First-principles data

compound  symmetry  theory  result
tetragonal Fe3Co  P4/mmm  r2SCAN  Co-site V_zz 0.99 ×10²¹ V/m²; Co-site field-gradient asymmetry parameter 0.00; magnitude of the Co quadrupole coupling constant 10.1 MHz; highest Co NQR frequency 2.16 MHz
orthorhombic V2Ru5Si  Pbam  r2SCAN  V-site V_zz -1.99 ×10²¹ V/m²; V-site field-gradient asymmetry parameter 0.88; magnitude of the V quadrupole coupling constant 2.50 MHz; highest V NQR frequency 0.491 MHz; Si-site V_zz 2.32 ×10²¹ V/m²; Si-site field-gradient asymmetry parameter 0.14
hexagonal Li2TaVS4  P-6m2  r2SCAN  Li-site V_zz -0.05 ×10²¹ V/m²; Li-site field-gradient asymmetry parameter 0.05; magnitude of the Li quadrupole coupling constant 0.045 MHz; highest Li NQR frequency 0.022 MHz; Ta-site V_zz -6.22 ×10²¹ V/m²; Ta-site field-gradient asymmetry parameter 0.05
triclinic Pb2HgO2(SO4)  P-1  r2SCAN+rVV10  S-site V_zz -0.35 ×10²¹ V/m²; S-site field-gradient asymmetry parameter 0.36; magnitude of the S quadrupole coupling constant 0.584 MHz; highest S NQR frequency 0.298 MHz
tetragonal PdCuGa2  P4/mmm  r2SCAN  Pd-site V_zz -1.34 ×10²¹ V/m²; Pd-site field-gradient asymmetry parameter 0.00; magnitude of the Pd quadrupole coupling constant 21.3 MHz; highest Pd NQR frequency 6.40 MHz; Cu-site V_zz -2.05 ×10²¹ V/m²; Cu-site field-gradient asymmetry parameter 0.00
K2HfBr5Cl  I4mm  r2SCAN+rVV10  K-site V_zz 0.21 ×10²¹ V/m²; K-site field-gradient asymmetry parameter 0.14; magnitude of the K quadrupole coupling constant 0.302 MHz; highest K NQR frequency 0.151 MHz; Hf-site V_zz -7.01 ×10²¹ V/m²; Hf-site field-gradient asymmetry parameter 0.00
CsPb2GaF8  P-1  r2SCAN  Ga-site V_zz 3.16 ×10²¹ V/m²; Ga-site field-gradient asymmetry parameter 0.88; magnitude of the Ga quadrupole coupling constant 13.1 MHz; highest Ga NQR frequency 7.34 MHz
tetragonal ZrTi2Al2  P4/mbm  r2SCAN  Zr-site V_zz 5.67 ×10²¹ V/m²; Zr-site field-gradient asymmetry parameter 0.00; magnitude of the Zr quadrupole coupling constant 24.1 MHz; highest Zr NQR frequency 7.24 MHz; Ti-site V_zz -4.72 ×10²¹ V/m²; Ti-site field-gradient asymmetry parameter 0.21